{"compound": "C₂₈H₂₀Fe₂N₄O₂₀Sr", "space_group": "P1̄", "method": "r2SCAN+rVV10", "E_above_hull [meV per atom]": 186, "atomisation energy per atom [eV/atom]": 5.34, "density [g/cm³]": 2.01}
{"compound": "Ag2TeF6", "space_group": "P42/mnm", "method": "HSE06 hybrid DFT", "calculated smallest valence-to-conduction band separation at the same k-point [eV]": 4.44, "calculated band-gap energy (incl. SOC) [eV]": 3.92, "calculated minimum direct band gap with spin-orbit coupling [eV]": 4.32}
{"compound": "Au₂CoF₈", "space_group": "C2/m", "method": "r2SCAN+U+rVV10", "remark": "metallic, and in good metals electrons carry most of the heat", "bulk/shear modulus ratio": 3.09, "longitudinal elastic wave velocity (vl) [km s⁻¹]": 3.85, "transverse elastic wave velocity vt [km s⁻¹]": 1.83, "mean sound speed [km s⁻¹]": 2.06, "ΘD [K]": 262, "minimal lattice thermal conductivity (k_min) [W/(m K)]": 0.76}
{"compound": "ordered Ba₀.₅Sr₀.₅CuSn₂", "space_group": "Amm2", "method": "r2SCAN meta-GGA", "DOS at EF with SOC [per eV per atom]": 0.38}
{"compound": "CrV₄", "space_group": "R3̄m", "method": "r2SCAN meta-GGA", "absorption cross section per particle volume (C_abs/V) for a small sphere immersed in water, 400 to 700 nm [μm²/μm³]": 9.9, "absorption cross section per particle volume (C_abs/V) for a small sphere immersed in water, 700 to 1350 nm [μm²/μm³]": 4.8}
{"compound": "BaGe₃Mg₄", "space_group": "P4/mmm", "method": "r2SCAN with spin–orbit coupling", "remark": "The undoped crystal's own electrons and holes change the coefficient by 10 μV/K or more up to 10²⁰ per cm³ at 300 K, up to 10²¹ at 600 K and up to 10²¹ at 900 K, and the second set's often at heavier doping and lower temperature too. Those values hang on the overlap, and on giving electrons and holes the same relaxation time. r2SCAN can close a real gap. HSE06 gives these bands no gap", "undoped Seebeck coefficient α at 300 K (scattering rate ∝ DOS) [uV/K]": -28, "undoped Seebeck coefficient α at 600 K (scattering rate ∝ DOS) [uV/K]": -48, "undoped Seebeck coefficient α at 900 K (scattering rate ∝ DOS) [uV/K]": -50}
{"compound": "AcGeIrO₆", "space_group": "P3̄1c", "method": "r2SCAN shifted to the HSE06 gap", "calculated absorption onset relative to the band gap [eV]": 0.11, "threshold energy for direct absorption of 10 per micrometer [eV]": 1.72, "photovoltaic efficiency limit of a 0.5 μm film from direct optical transitions [%]": 24.0}
{"compound": "RhNbO4", "space_group": "C2/m", "method": "r2SCAN meta-GGA", "E_above_hull [meV per atom]": 55, "atomisation energy per atom [eV/atom]": 5.90, "density [g/cm³]": 5.52}
{"compound": "HP3-silicon disulfide", "system": "n-type conduction", "method": "HSE06 with spin–orbit coupling", "thermopower at 300 K for a doping level of 1e+18 cm⁻³ [uV/K]": -413, "thermopower at 300 K for a doping level of 1e+19 cm⁻³ [uV/K]": -223, "thermopower at 300 K for a doping level of 1e+20 cm⁻³ [uV/K]": -104, "thermopower at 300 K for a doping level of 1e+21 cm⁻³ [uV/K]": -48}
{"compound": "CGaLa₄", "space_group": "Cmc2₁", "method": "r2SCAN meta-GGA", "EFG Vzz (Ga) [×10²¹ V/m²]": 4.01, "quadrupole asymmetry parameter for gallium": 0.59, "Ga quadrupolar coupling constant CQ (absolute value) [MHz]": 16.6, "highest zero-field quadrupole resonance frequency of the Ga nuclei [MHz]": 8.75, "EFG Vzz (C) [×10²¹ V/m²]": -0.37, "quadrupole asymmetry parameter for carbon": 0.62}
{"compound": "Ag₃Cl₈U", "space_group": "C222", "method": "HSE06 hybrid DFT", "calculated smallest valence-to-conduction band separation at the same k-point [eV]": 2.42}
{"compound": "Nb₂SiTe₄", "space_group": "P2₁/c", "system": "Br incorporated on the Te sublattice, 4e site (0.12, 0.73, 0.88)", "method": "r2SCAN+rVV10 with HSE06 band edges", "unpaired electron number in the q = +1 state": 0.00, "unpaired electron number in the q = 0 state": 1}
{"compound": "Cs₃NdPm₂Te₆", "space_group": "C2/m", "method": "r2SCAN+rVV10 shifted to the HSE06 gap", "static index of refraction (electronic only)": 2.48, "ε_inf": 6.15, "n(589 nm)": 2.81, "static electronic birefringence": 0.131, "birefringence at a wavelength of 589 nm": 0.258, "threshold energy for direct absorption of 1 per micrometer [eV]": 2.61}
{"compound": "Cu₅Pd₇Y", "space_group": "Imm2", "method": "r2SCAN meta-GGA", "reflectance (λ = 450 nm) [%]": 54, "reflectance (λ = 550 nm) [%]": 56, "reflectance (λ = 633 nm) [%]": 58, "reflectance (λ = 650 nm) [%]": 59}
{"compound": "Au3Si", "space_group": "Pmmn", "method": "r2SCAN meta-GGA", "bare plasma frequency ωpl [eV]": 5.52, "RMS Fermi velocity [×10⁵ m/s]": 9.01, "ρ0 × λ [×10⁻¹⁶ Ω m²]": 15.0, "min. plasma freq. [eV]": 4.84, "largest principal plasma frequency [eV]": 6.22, "ρ0λ along the best axis [×10⁻¹⁶ Ω m²]": 12.5}
{"compound": "Hf₂Ir₃Ru₃", "space_group": "Pmmm", "method": "r2SCAN meta-GGA", "5d-projected local density of states at the Fermi level per eV per hafnium atom": 0.62, "4d-projected local density of states at the Fermi level per eV per ruthenium atom": 1.25, "5d-projected local density of states at the Fermi level per eV per iridium atom": 0.78}